Simulation summary

Crystal  Symmetry  Case  Functional  Remark  Result  observed
hexagonal Sc$_{2}$MgB$_{6}$  P6/mmm, hexagonal  -  DFT (r2SCAN)  -  volume 9.9 A^3/atom  -
tetragonal MgRuSi$_{4}$  I4/mcm, tetragonal  -  DFT (r2SCAN)  -  absorptive part of the interband relative permittivity at 3 eV 17; absorptive part of the interband relative permittivity at 5 eV 16  -
orthorhombic Mg$_{2}$ZnO$_{3}$  Cmc2$_{1}$, orthorhombic  interstitial Zn, in the growth that favours it most  r2SCAN with HSE06 band edges  further charges may be stable  E$_{form}$ (E$_{F}$ at midgap) 1.86 eV  -
PbCl2-type CaF$_{2}$  -  -  DFT-PBEsol  -  transverse elastic wave velocity in the polycrystal 3.016 km s⁻¹; θ$_{D}$ from elastic constants 436.9 K  CaF2 (fluorite, Fm-3m): transverse speed of sound 3.62 km/s (isotropic polycrystal average), Debye temperature 470 K
hexagonal Mg$_{3}$Hg  P6$_{3}$/mmc, hexagonal  -  DFT (r2SCAN)  -  percent a-axis strain at 1% volumetric strain 0.34; per cent change in c-axis length for a unit-cell volume change of 1 per cent 0.31  -
tetragonal Hf$_{2}$SnGeO$_{8}$  I$\bar{4}$m2, tetragonal  -  hybrid DFT (HSE06)  doubtful: it includes the strain energy of another functional's geometry  mixing energy relative to HfGeO$_{4}$ and HfSnO$_{4}$ in the I41/amd structure 10.11 meV/atom  -
orthorhombic La$_{7}$Sn$_{3}$N$_{2}$  Cmmm, orthorhombic  -  DFT (r2SCAN)  -  σ$_{abs}$/V for a small spherical nanoparticle in water at λ = 400–700 nm 18 μm²/μm³; σ$_{abs}$/V for a small spherical nanoparticle in water at λ = 700–1350 nm 7.1 μm²/μm³  -
Y2B3C2  Cmmm  -  DFT (r2SCAN)  -  percent a-axis strain at 1% volumetric strain 0.39; percent change in lattice parameter b per 1% change in volume 0.24; per cent change in c-axis length for a unit-cell volume change of 1 per cent 0.37  -